First-principles data

crystal  space group  functional  result
HfTi2TaN4  P6_3/mmc  r2SCAN  volume of the conventional unit cell 164.8 Å³; number of atoms in the cell 16
anti-CdI2-type Ti2O  -  r2SCAN  unit-cell volume 36.32 Å³; number of atoms in the cell 3; volume per atom 12.11 Å³
Na7LiCd4SnGe3S16  P1  r2SCAN+rVV10  unit-cell volume 788.8 Å³; number of atoms in the cell 32
Y3InN4  R-3m  PBE  conventional cell volume (hexagonal axes) 343.0 Å³; number of formula units Z 3
YCu2InO4  P-3m1  r2SCAN  conventional cell volume (Z = 1) 116.2 Å³
Na2PbTeSe  Cmcm  r2SCAN+rVV10  unit cell volume 641.8 Å³; number of atoms in the cell 20
rhombohedral Ba2BiTaO6  -  PET-MAD-S 1.6 (machine-learned potential)  cell volume V (hexagonal axes, Z = 3) 472.5 Å³
Li12Fe4(HPO4)3(NO3)(PO4)4(OH)  P1  r2SCAN+U  unit cell volume (60 atoms) 573.0 Å³